Simulation summary

| Crystal | Symmetry | Case | Functional | Strain normal to the (0001) plane [%] |
|---|---|---|---|---|
| CoCu2 | P-3m1 | -3% biaxial strain parallel to (0001) | DFT-PBEsol | 1.964 |
| 21H-SiC | - | -2% biaxial strain parallel to (0001) | DFT-HSE06 | 0.419 |